Ga<sub>4</sub>NPAs<sub>2</sub> in P-4m2; MACE-MPA-0 (machine-learned potential); volume of the unit cell 156.3 Å³; number of atoms in the cell 8
NiGe in P6<sub>3</sub>/mmc; DFT-r2SCAN; unit cell volume 55.04 Å³; number of atoms in the cell 4; volume per atom 13.76 Å³
CdGaSbTe in Cm; PET-MAD-S 1.6 (machine-learned potential); conventional cell volume (8 atoms) 256.1 Å³
PbCNi<sub>3</sub> in Pm-3m; DFT (LDA); cell volume 56.94 Å³; number of formula units Z 1
GaSrPO in P3m1; mBEEF; conventional cell volume 79.74 Å³; number of atoms in the cell 4
stannite-type ZnCu<sub>2</sub>SiS<sub>4</sub>; PET-OMat-S (machine-learned potential); conventional cell volume 293.3 Å³; number of atoms in the cell 16; volume per atom 18.33 Å³
SnCuO<sub>2</sub> in I4mm; DFT-PBEsol; volume of the conventional unit cell 122.9 Å³; number of atoms in the cell 8; volume per atom 15.36 Å³
gray tin (Sn); SCAN; cell volume V (8 atoms) 280.0 Å³; volume per atom 34.99 Å³
Si<sub>3</sub>C<sub>2</sub> in I4<sub>1</sub>/amd; r2SCAN+rVV10; cell volume V 234.8 Å³; number of atoms in the cell 20
Mo<sub>2</sub>WCr<sub>3</sub>N<sub>6</sub> in Cm; DFT-PBEsol; conventional cell volume 214.7 Å³; number of atoms in the cell 24
Mn<sub>2</sub>YGe<sub>2</sub> in I4/mmm; DFT-r2SCAN (remark: doubtful); cell volume V (Z = 2) 183.6 Å³
MnC4N6 in P4_2/mnm; PET-OMat-S+D3(BJ) (machine-learned potential) (remark: not the ground state); unit-cell volume 362.6 Å³; number of formula units Z 2; volume per atom 16.48 Å³
Ag2CuPt2O6 in C2/m; DFT-r2SCAN; volume of the conventional unit cell (Z = 2) 308.2 Å³
IrNaTe<sub>2</sub> in P6<sub>3</sub>/mmc; MS1; conventional cell volume 206.3 Å³; number of atoms in the cell 8
NbTiPd2Cu2Al2 in P-4m2; DFT-PBEsol; unit cell volume 114.7 Å³; number of atoms in the cell 8
Sc<sub>2</sub>Cs<sub>2</sub>Sb<sub>2</sub>S in I4/mmm; r2SCAN+rVV10; unit-cell volume 468.2 Å³; number of formula units Z 2
AlGa<sub>2</sub>ScO<sub>6</sub> in R3; DFT-r2SCAN; volume of the conventional unit cell (hexagonal axes) 294.3 Å³; number of formula units Z 3; volume per atom 9.810 Å³
Zn<sub>3</sub>HfAg<sub>2</sub> in P4/mmm; PET-MAD-S 1.6 (machine-learned potential) (remark: doubtful: it relaxed to a cell whose proportions differ from the given one's by over 8%); unit cell volume (Z = 1) 97.23 Å³
Be<sub>2</sub>CaP<sub>2</sub> in P-3m1; DFT-r2SCAN; unit cell volume 80.10 Å³; number of atoms in the cell 5
OsRuLa<sub>2</sub>Si<sub>2</sub> in P-4m2; DFT-r2SCAN; conventional cell volume 130.2 Å³; number of atoms in the cell 6; volume per atom 21.70 Å³
NiTa<sub>2</sub>S<sub>5</sub> in Cmcm; r2SCAN+D4; unit cell volume 638.4 Å³; number of atoms in the cell 32
SrMgCu2 in R3m; DFT-r2SCAN; cell volume V (hexagonal axes, 12 atoms) 280.2 Å³
ZrMoS2Te2 in P3m1; DFT (LDA); unit-cell volume 133.5 Å³; number of formula units Z 1
Mo<sub>3</sub>V<sub>3</sub>Si<sub>2</sub> in R32; DFT-r2SCAN; unit-cell volume (hexagonal axes, 24 atoms) 326.7 Å³
NbHfPb<sub>2</sub>O<sub>6</sub> in I4mm; DFT-r2SCAN; unit cell volume (Z = 2) 278.5 Å³
Zr<sub>4</sub>CaSr<sub>3</sub>O<sub>12</sub> in P-42m; DFT-PBEsol; cell volume V 271.2 Å³; number of formula units Z 1; volume per atom 13.56 Å³
Ba3SrN4Br2 in P1; PET-OMat-S (machine-learned potential); unit cell volume (10 atoms) 249.2 Å³
PdLa<sub>2</sub>Ge<sub>2</sub> in C2/m; DFT-r2SCAN; volume of the conventional unit cell 495.8 Å³; number of formula units Z 4
Cu<sub>2</sub>AgGeTe<sub>4</sub> in I-42m; r2SCAN+rVV10; conventional cell volume 436.0 Å³; number of formula units Z 2
orthorhombic OsB<sub>2</sub> in Pmmn; rev-vdW-DF2; cell volume (6 atoms) 55.20 Å³
La<sub>2</sub>O<sub>2</sub>CN<sub>2</sub> in C2/m; DFT-r2SCAN; cell volume (14 atoms) 211.5 Å³
V4Pt5Pd in P4/mmm; DFT-r2SCAN; volume of the conventional unit cell 142.1 Å³; number of formula units Z 1